Simulation summary

Mo-Pt compound Mo3Pt (P2/m) | r2SCAN | unit-cell volume: 62.07 Å³ | number of atoms in the cell: 4